Fe₂Ni₃Ir₅ (space group C2/m) by r2SCAN => average QTAIM atomic volume of Fe 9.7 Å^3, average QTAIM atomic volume of Ni 10.1 Å^3, average QTAIM atomic volume of Ir 15.6 Å^3
AgIrS₂ (space group P2/c) by r2SCAN => average QTAIM atomic volume of Ag 23.2 Å^3, average QTAIM atomic volume of Ir 15.6 Å^3, average QTAIM atomic volume of S 18.6 Å^3
C6H15F4NS (space group P-1) by r2SCAN+rVV10 => average QTAIM atomic volume of C 8.4 Å^3, average QTAIM atomic volume of H 6.3 Å^3, average QTAIM atomic volume of N 8.3 Å^3, average QTAIM atomic volume of S 9.7 Å^3, average QTAIM atomic volume of F 14.1 Å^3
Mg₄ZnSn₃ (space group P4/mmm) by r2SCAN => average QTAIM atomic volume of Mg 7.7 Å^3, average QTAIM atomic volume of Zn 31.6 Å^3, average QTAIM atomic volume of Sn 37.9 Å^3
Zr₂Ir₂Ge (space group C2/c) by r2SCAN => average QTAIM atomic volume of Zr 13.5 Å^3, average QTAIM atomic volume of Ir 21.9 Å^3, average QTAIM atomic volume of Ge 17.1 Å^3
Hf3Pd4Zn4 (space group Immm) by r2SCAN => average QTAIM atomic volume of Hf 14.5 Å^3, average QTAIM atomic volume of Pd 19.4 Å^3, average QTAIM atomic volume of Zn 14.2 Å^3
Mn₂FeAl₃ (space group P4/mmm) by r2SCAN => average QTAIM atomic volume of Mn 15.7 Å^3, average QTAIM atomic volume of Fe 16.5 Å^3, average QTAIM atomic volume of Al 10.6 Å^3
VCr₂Si₆ (space group C222) by r2SCAN => average QTAIM atomic volume of V 9.3 Å^3, average QTAIM atomic volume of Cr 10.1 Å^3, average QTAIM atomic volume of Si 13.0 Å^3
Ca2ZnOsO6 (space group P21/c) by r2SCAN => average QTAIM atomic volume of Ca 11.3 Å^3, average QTAIM atomic volume of Zn 8.5 Å^3, average QTAIM atomic volume of Os 9.9 Å^3, average QTAIM atomic volume of O 12.4 Å^3
LaOsSi (space group P4/nmm) by r2SCAN => average QTAIM atomic volume of La 25.9 Å^3, average QTAIM atomic volume of Os 20.8 Å^3, average QTAIM atomic volume of Si 18.6 Å^3
Sc₃Co₄Al (space group Pmmm) by r2SCAN => average QTAIM atomic volume of Sc 10.3 Å^3, average QTAIM atomic volume of Co 18.9 Å^3, average QTAIM atomic volume of Al 8.8 Å^3
SrRu₂Ge₂ (space group I4/mmm) by r2SCAN => average QTAIM atomic volume of Sr 18.0 Å^3, average QTAIM atomic volume of Ru 20.1 Å^3, average QTAIM atomic volume of Ge 19.0 Å^3
Y₂CuS₄ (space group P2₁/m) by r2SCAN => average QTAIM atomic volume of Y 14.4 Å^3, average QTAIM atomic volume of Cu 11.7 Å^3, average QTAIM atomic volume of S 24.2 Å^3
Ba₂AuHfTe₅ (space group Cmc2₁) by r2SCAN+rVV10 => average QTAIM atomic volume of Ba 27.8 Å^3, average QTAIM atomic volume of Au 28.5 Å^3, average QTAIM atomic volume of Hf 15.5 Å^3, average QTAIM atomic volume of Te 40.6 Å^3
LaPt2GaAl (space group I-4m2) by r2SCAN => average QTAIM atomic volume of La 21.2 Å^3, average QTAIM atomic volume of Pt 28.0 Å^3, average QTAIM atomic volume of Ga 14.2 Å^3, average QTAIM atomic volume of Al 7.4 Å^3
CsH2F (space group Pmmn) by r2SCAN+rVV10 => average QTAIM atomic volume of Cs 35.2 Å^3, average QTAIM atomic volume of H 9.2 Å^3, average QTAIM atomic volume of F 18.8 Å^3
La₇Ta₃W₄O₃₀ (space group P1̄) by r2SCAN => average QTAIM atomic volume of La 17.5 Å^3, average QTAIM atomic volume of Ta 9.3 Å^3, average QTAIM atomic volume of W 9.0 Å^3, average QTAIM atomic volume of O 13.2 Å^3
Tl₂MnZr₂Se₆ (space group C2/m) by r2SCAN+rVV10 => average QTAIM atomic volume of Tl 30.5 Å^3, average QTAIM atomic volume of Mn 12.4 Å^3, average QTAIM atomic volume of Zr 13.4 Å^3, average QTAIM atomic volume of Se 32.2 Å^3
Y₂Mg₃Au₂ (space group C2/m) by r2SCAN => average QTAIM atomic volume of Y 18.2 Å^3, average QTAIM atomic volume of Mg 10.6 Å^3, average QTAIM atomic volume of Au 44.2 Å^3
BiAuS₂ (space group P2/c) by r2SCAN+rVV10 => average QTAIM atomic volume of Bi 22.6 Å^3, average QTAIM atomic volume of Au 30.1 Å^3, average QTAIM atomic volume of S 26.9 Å^3
BaSiS₃ (space group C2/c) by r2SCAN+rVV10 => average QTAIM atomic volume of Ba 27.3 Å^3, average QTAIM atomic volume of Si 6.0 Å^3, average QTAIM atomic volume of S 35.2 Å^3
RbKMn₂Br₆ (space group C2/c) by r2SCAN+U+rVV10 => average QTAIM atomic volume of Rb 29.2 Å^3, average QTAIM atomic volume of K 20.8 Å^3, average QTAIM atomic volume of Mn 15.3 Å^3, average QTAIM atomic volume of Br 43.8 Å^3
15R-barium manganite (space group R3̄m) by r2SCAN+U => average QTAIM atomic volume of Ba 22.1 Å^3, average QTAIM atomic volume of Mn 6.6 Å^3, average QTAIM atomic volume of O 12.5 Å^3
KMn(SO₄)₂ (space group C2/m) by r2SCAN+U => average QTAIM atomic volume of K 20.4 Å^3, average QTAIM atomic volume of Mn 7.8 Å^3, average QTAIM atomic volume of S 3.6 Å^3, average QTAIM atomic volume of O 15.7 Å^3
Fr3SiSe3 (space group C2/m) by r2SCAN+rVV10 => average QTAIM atomic volume of Fr 44.2 Å^3, average QTAIM atomic volume of Si 11.9 Å^3, average QTAIM atomic volume of Se 42.3 Å^3
SmCoH₆ (space group R3̄m) by r2SCAN => average QTAIM atomic volume of Sm 16.5 Å^3, average QTAIM atomic volume of Co 10.6 Å^3, average QTAIM atomic volume of H 5.8 Å^3
Zr₃FeAl₃Ge₂ (space group P6̄2m) by r2SCAN => average QTAIM atomic volume of Zr 15.3 Å^3, average QTAIM atomic volume of Fe 24.9 Å^3, average QTAIM atomic volume of Al 10.0 Å^3, average QTAIM atomic volume of Ge 26.2 Å^3
Cs₄H₄Te₂O₁₀·10H₂O (space group P1̄) by r2SCAN => average QTAIM atomic volume of Cs 35.2 Å^3, average QTAIM atomic volume of H 1.9 Å^3, average QTAIM atomic volume of Te 8.8 Å^3, average QTAIM atomic volume of O 17.7 Å^3
Sr₂MgIr₂ (space group Immm) by r2SCAN => average QTAIM atomic volume of Sr 19.6 Å^3, average QTAIM atomic volume of Mg 9.0 Å^3, average QTAIM atomic volume of Ir 35.8 Å^3
V5GeB2 (space group I4/mcm) by r2SCAN => average QTAIM atomic volume of V 10.2 Å^3, average QTAIM atomic volume of Ge 18.2 Å^3, average QTAIM atomic volume of B 10.6 Å^3
GdCuTeS (space group P2₁/c) by r2SCAN => average QTAIM atomic volume of Gd 17.3 Å^3, average QTAIM atomic volume of Cu 14.0 Å^3, average QTAIM atomic volume of Te 32.5 Å^3, average QTAIM atomic volume of S 24.3 Å^3
Ir₂Sn₃ (space group P6₃/mmc) by r2SCAN => average QTAIM atomic volume of Ir 23.1 Å^3, average QTAIM atomic volume of Sn 19.0 Å^3